DFT results

Formula & Symmetry & Method & Ratio of upper to lower edge frequency of the lowest phonon band gap (PBEsol, 1 if no gap) & ZPE (PBEsol) [meV/atom] & PBEsol vibrational entropy S$_{vib}$ at 298 K [J/(mol K)] \\
\hline
lithium tetrahydrogallate (LiGaH4) & I4$_{1}$/a, No. 88 & PBEsol, harmonic & 1.12 & 134.2 & 88.8 \\
RbAuBr$_{3}$Cl & Pc, No. 7 & PBEsol, harmonic & 1.36 & 19.9 & 299.4 \\